Calculated properties

crystal & symmetry & functional & largest altermagnetic splitting between spin-up and spin-down bands [eV] & mean altermagnetic band splitting [eV] & energy by which the lowest altermagnetic ordering is favored over its best non-AM competitor [meV per magnetic atom] \\
\hline
rutile NiF2 & P42/mnm & r2SCAN+U & 0.45 & 0.052 & 4.4 \\